{"formula": "rhombohedral AsBInN", "sg": "R3m, No. 160", "xc": "GGA-PBEsol", "cell volume V (hexagonal axes) [Å³]": 345.4, "number of formula units Z": 6}
{"formula": "Na2Cu3O4", "sg": "C2/m", "xc": "r2SCAN+U", "cell volume V [Å³]": 197.1, "number of atoms in the cell": 18}